DFT results

Q: What does DFT-PBEsol give for KMoOsO6 [P312] (using the KCrOsO6 cell parameters) (remark: doubtful: two programs disagree under PBEsol)?
A: The magnetic moment is 0.30 μB per atom.

Q: What does hybrid DFT (HSE06) give for FrLa(CO3)2 [C2/c]?
A: The calculated lowest direct bandgap is 6.01 eV, the calculated energy gap including spin-orbit interaction is 6.00 eV and the calculated direct gap Eg,dir with spin-orbit coupling included is 6.00 eV.

Q: What does DFT (r2SCAN) give for LiSr2BiS4 [Imma]?
A: The E_hull is 54 meV per atom, the atomisation energy per atom is 4.01 eV per atom, the crystal density is 4.36 g cm⁻³ and the formation energy with SOC is -1.556 eV per atom.

Task: estimate the r2SCAN+U result for LuTiO3 [Pnma].
Answer: E_hull 0.0 meV per atom and crystal density 7.97 g cm⁻³

Q: What does DFT (r2SCAN) give for ScNb4S8 [P63/mmc]?
A: The spectral position of the reflectivity minimum is 530 nm and the reflectance at the dip is 33 %.

Q: What does r2SCAN+rVV10 give for Zn3(PO4)2·8H2O [C2/m]?
A: The hole eff. mass (3° from c) is 3.9 mₑ, the b-axis hole effective mass is 23 mₑ and the valence-band hole effective mass at an angle of 3° to the reciprocal axis a* is 38 mₑ.

Task: estimate the DFT (r2SCAN) result for Mg4VPt15 [P4/mmm].
Answer: density of electronic states at εF 0.84 per eV per atom

Q: What does hybrid DFT (HSE06) give for C5H10BrN3O [P-1]?
A: The calculated band gap Eg is 3.48 eV.

Task: estimate the DFT (r2SCAN) result for RhGeSbO6 [P-31c].
Answer: ⟨V_Bader⟩(Rh) 12.3 Å3, ⟨V_Bader⟩(Ge) 6.0 Å3, ⟨V_Bader⟩(Sb) 8.9 Å3 and ⟨V_Bader⟩(O) 11.1 Å3

Task: estimate the DFT (LDA) result for AlGa3AsSb3 [Pmm2].
Answer: calculated band gap Eg 0.23 eV

Task: estimate the hybrid DFT (HSE06) result for CaTa2O6 (calcium metatantalate) [P-31m].
Answer: calculated band gap Eg 5.85 eV
In experiments on CaTa2O6 (phase not stated), the band gap is 4.0 eV.

Task: estimate the DFT (r2SCAN) result for Sc5NbCo6 [Immm].
Answer: magnetic moment 0.23 μB per atom

Task: estimate the MACE-MPA-0 (machine-learned potential) result for Ga7N3As4 [R3m].
Answer: average volume per atom 18.2 Å³/atom

Q: What does r2SCAN+rVV10 give for the tetragonal Sn(110)/C40 TaGe2(0001) interface?
A: The work of separation per unit area is 1.83 J m⁻², the shortest nearest-neighbor distance across the interface is 2.66 angstrom and the Φ(film) − Φ(substrate) is -0.131 eV.

Q: What does DFT (r2SCAN) give for Ca2RuRhSi2 [P-4m2]?
A: The minimum rhodium–silicon bond distance d_min is 2.41 angstrom, the minimum ruthenium–silicon bond distance d_min is 2.41 angstrom and the minimum calcium–ruthenium bond distance d_min is 3.04 angstrom.

Task: estimate the DFT (r2SCAN) result for Ta4Nb3Au2 [C2/m].
Answer: DOS at EF with SOC 0.86 per eV per atom

Q: What does r2SCAN+rVV10 give for LaInPo2 [Amm2]?
A: The conduction-band effective mass is 0.20 mₑ.

Q: What does DFT-PBEsol give for a neutral Mn-on-Sb antisite (4-fold site) in CaMnSb2 [P4/nmm] (32-atom cell) (remark: not the ground state; doubtful: it relaxed to a cell whose proportions differ from the given one's by over 8%)?
A: The electronic density of states near the Fermi level (within about 0.4 eV) is 0.652 states/eV per atom, the electron spin polarization in an energy window around EF is -4.36 %, the total spin moment per cell is 29.18 Bohr magnetons and the largest local spin magnetic moment μ_spin is 3.696 Bohr magnetons.

Q: What does r2SCAN+rVV10 give for ordered Ba0.5Sr0.5S [R-3m]?
A: The constant-volume specific heat (Cv, 298 K) is 0.329 J g⁻¹ K⁻¹.

Task: estimate the DFT (r2SCAN) result for BaRh2Zn3 [P6/mmm].
Answer: σ_abs/V for a small spherical nanoparticle in water at λ = 400–700 nm 17 μm²/μm³ and σ_abs/V for a small spherical nanoparticle in water at λ = 700–1350 nm 6.8 μm²/μm³

Q: What does hybrid DFT (HSE06) give for ZrNb4VN6 [R3]?
A: The calculated band gap Eg is 0.00 eV.

Task: estimate the DFT-PBEsol result for Ba3La6CoRu2 [P-31m].
Answer: average volume per atom 35.5 Å³/atom

Q: What does DFT (r2SCAN) give for fluorite-type platinum dialuminide?
A: The bulk elastic modulus is 143 GPa.

Task: estimate the DFT (r2SCAN) result for La23Mg4Ni7 [P63mc].
Answer: La 5d orbital occupancy per atom 2.4, centroid of the occupied La 5d PDOS (EF = 0) -1.26 eV, La 4f orbital occupancy per atom 0.1, centroid of the occupied La 4f PDOS (EF = 0) -1.11 eV, Ni 3d orbital occupancy per atom 8.8 and centroid of the occupied Ni 3d PDOS (EF = 0) -2.07 eV